Computed values

Task: estimate the r²SCAN+rVV10 result for GaAlSeS2 [P3c1].
Answer: cell volume 1492 Å³ and number of atoms in the cell 70

Q: What does PBEsol give for PbAu2GeO4 [I222]?
A: The unit-cell volume (16 atoms) is 257.5 Å³.

Task: estimate the PBE result for Pt.
Answer: volume of the conventional unit cell (4 atoms) 62.32 Å³

Q: What does r2SCAN give for SrNiH6 [R-3m, No. 166]?
A: The volume of the unit cell (hexagonal axes, 24 atoms) is 232.8 Å³.

Q: What does PBEsol give for GaAl4P2As3 [R3m, No. 160]?
A: The cell volume V (hexagonal axes) is 655.7 Å³, the number of formula units Z is 3 and the volume per atom is 21.86 Å³.

Q: What does N12 give for Rb2Mg2AsSb [P4mm, No. 99]?
A: The unit cell volume is 184.5 Å³ and the number of formula units Z is 1.

Task: estimate the SevenNet-l3i5 (machine-learned potential) result for LaPdCuZn [R3m, No. 160].
Answer: unit cell volume (hexagonal axes) 240.3 Å³ and number of formula units Z 3

Q: What does r2SCAN give for Ti11VSi6 [P-31m, No. 162]?
A: The unit-cell volume is 266.6 Å³ and the number of formula units Z is 1.

Q: What does PBEsol give for MnNi3 [R-3m]?
A: The unit cell volume (hexagonal axes, Z = 3) is 129.2 Å³.

Task: estimate the SevenNet-l3i5 (machine-learned potential) result for Na2Te [P63/mmc, No. 194].
Answer: unit cell volume (Z = 2) 175.0 Å³

Task: estimate the r2SCAN result for Ca4Co [Pm-3m, No. 221].
Answer: volume of the conventional unit cell (Z = 1) 169.4 Å³

Q: What does PBEsol give for AlSb2GaN4 [I-4, No. 82]?
A: The volume of the conventional unit cell (16 atoms) is 228.0 Å³.